When monoclinic MgSrBaSi$_2$O$_7$ [P2$_1$, monoclinic] is calculated with r2SCAN shifted to the HSE06 gap, the n$_∞$ is 1.65, the electronic part of the relative permittivity (ε$_{el}$) is 2.71, the index of refraction at 589 nm is 1.66, the long-wavelength Δn is 0.015, the double refraction for 589 nm light is 0.015 and the V$_d$ is 65.
We ran r2SCAN shifted to the HSE06 gap + SOC on monoclinic NbBiBa$_2$O$_6$ [C2/m, monoclinic] and found that its n$_∞$ is 2.30, its electronic part of the relative permittivity (ε$_{el}$) is 5.30, its index of refraction at 589 nm is 2.43, its long-wavelength Δn is 0.018, its double refraction for 589 nm light is 0.012 and its V$_d$ is 11.
We ran r2SCAN+rVV10 shifted to the HSE06 gap on Sr5Al2As6 [Pbam] and found that its n$_∞$ is 2.98, its electronic part of the relative permittivity (ε$_{el}$) is 8.88, its index of refraction at 589 nm is 3.43, its long-wavelength Δn is 0.207, its double refraction for 589 nm light is 0.258 and its absorption threshold for vertical transitions at α = 1 μm⁻¹ is 1.47 eV.
When Sr6BiSb2As [P21/c] is calculated with r2SCAN+rVV10 shifted to the HSE06 gap, the n$_∞$ is 2.84, the electronic part of the relative permittivity (ε$_{el}$) is 8.09, the index of refraction at 589 nm is 3.59, the long-wavelength Δn is 0.072, the double refraction for 589 nm light is 0.310 and the absorption threshold for vertical transitions at α = 1 μm⁻¹ is 1.37 eV.
When MnP2O7 [P21/c] is calculated with r2SCAN+U shifted to the HSE06 gap, the n$_∞$ is 1.93, the electronic part of the relative permittivity (ε$_{el}$) is 3.71, the index of refraction at 589 nm is 2.00, the long-wavelength Δn is 0.026, the double refraction for 589 nm light is 0.031 and the V$_d$ is 15.
When rhombohedral Zr$_3$In$_2$OF$_{12}$ [R-3m, rhombohedral] is calculated with r2SCAN shifted to the HSE06 gap, the n$_∞$ is 1.77, the electronic part of the relative permittivity (ε$_{el}$) is 3.13, the index of refraction at 589 nm is 1.81, the long-wavelength Δn is 0.009, the double refraction for 589 nm light is 0.010 and the V$_d$ is 30.
When C6H4CaN2O5 [P21/c] is calculated with r2SCAN+rVV10 shifted to the HSE06 gap, the n$_∞$ is 1.71, the electronic part of the relative permittivity (ε$_{el}$) is 2.94, the index of refraction at 589 nm is 1.75, the long-wavelength Δn is 0.297, the double refraction for 589 nm light is 0.330 and the V$_d$ is 27.
When rhombohedral Ag$_2$BaNa$_2$Sb$_2$ [R-3m, rhombohedral] is calculated with r2SCAN+rVV10 shifted to the HSE06 gap, the n$_∞$ is 3.41, the electronic part of the relative permittivity (ε$_{el}$) is 11.7, the index of refraction at 589 nm is 4.19, the long-wavelength Δn is 0.829, the double refraction for 589 nm light is 1.078 and the absorption threshold for vertical transitions at α = 1 μm⁻¹ is 0.82 eV.